{"formula": "KEuW2O8", "sg": "C2/c", "xc": "r²SCAN shifted to the HSE06 gap", "n (λ = 589 nm, E at 27° to c)": 1.98, "n(589 nm) at 22° from the a axis": 2.00, "refractive index at 589 nm in a direction 16° from the b axis": 2.03}
{"formula": "Ag2Au3In", "sg": "Cmmm", "xc": "r²SCAN", "ωp [eV]": 7.63, "Fermi velocity vF (rms) [×10⁵ m/s]": 11.8, "product of resistivity and mean free path [×10⁻¹⁶ Ω m²]": 10.3, "ħω_p,min [eV]": 7.52, "maximum Drude plasma frequency [eV]": 7.79, "ρλ product along the best axis [×10⁻¹⁶ Ω m²]": 9.84}
{"formula": "VMnIrZn", "sg": "F-43m", "xc": "r²SCAN + SOC", "net spin magnetization [T]": 0.50}
{"formula": "RbPbSbBr6", "sg": "P312", "xc": "HSE", "volume per atom [Å³ per atom]": 42}
{"formula": "GdRhIn", "sg": "P-62m", "xc": "r²SCAN", "Rh–In nearest-neighbor distance [Å]": 2.75, "Gd–Rh nearest-neighbor distance [Å]": 3.01}
{"formula": "SnSi3", "sg": "Cm", "xc": "r²SCAN", "lowest q = 0 optical phonon frequency ν_opt (minus sign if imaginary) [1/cm]": 61.51}
{"formula": "1T-Li2NiO2", "xc": "r²SCAN+U", "calculated density [g/cc]": 4.18, "energy above the convex hull of competing phases [meV/atom]": 0}
{"formula": "Sc3Fe", "sg": "Immm", "xc": "r²SCAN", "remark": "With all its spins parallel, the crystal lies 36 meV per spin above this order in r2SCAN, which is far more than in the model. So its spins don't follow the model, and none of these values can be relied on", "average Fe spin magnetic moment within the atomic sphere [Bohr magnetons]": 2.02}
{"formula": "orthorhombic Sr2In2O5(100)/orthorhombic Mg2SiO4(101) junction", "xc": "r²SCAN+rVV10", "shortest nearest-neighbour distance across the interface [Å]": 1.94}
{"formula": "Rb3Na2HgF9", "sg": "P-3m1", "xc": "r²SCAN", "computed band gap in the semiconducting spin channel [eV]": 4.81}
{"formula": "PtAg3", "sg": "I4/mmm", "xc": "GGA-PBEsol", "B0 [GPa]": 154}
{"formula": "SrMg9Zn2", "sg": "I41/amd", "xc": "r²SCAN", "modulus of elasticity in shear [GPa]": 31.3, "E [GPa]": 74.3, "ν": 0.19, "calculated density [g/cc]": 2.63, "bulk modulus [GPa]": 39.6, "A^U": 0.00}
{"formula": "BaSr2Sb2", "sg": "P-3m1", "xc": "PBEsol+D3", "remark": "without LO-TO splitting", "maximum zone-center phonon frequency (no LO-TO splitting) [1/cm]": 136}
{"formula": "SrHgGa2Cl8", "sg": "R-3", "xc": "r²SCAN + SOC", "valence-band spin-splitting energy [meV]": 0.00, "spin-splitting parameter α of the valence band [eV Å]": 0.00, "SOC-induced conduction-band spin splitting [meV]": 0.00, "spin-splitting parameter α of the conduction band [eV Å]": 0.00}
{"formula": "KNa2SbCl6", "sg": "R3", "xc": "r²SCAN+rVV10", "second-order elastic constant C11 [GPa]": 29.8, "second-order elastic constant C12 [GPa]": 19.3, "second-order elastic constant C13 [GPa]": 16.9, "second-order elastic constant C33 [GPa]": 26.1, "second-order elastic constant C44 [GPa]": 9.4, "second-order elastic constant C14 [GPa]": -1.3}
{"formula": "IrAl5", "sg": "I4/mcm", "xc": "r²SCAN", "reflectivity at 450 nm [%]": 51, "reflectivity at 550 nm [%]": 53, "reflectivity at 633 nm [%]": 52, "reflectivity at 650 nm [%]": 52}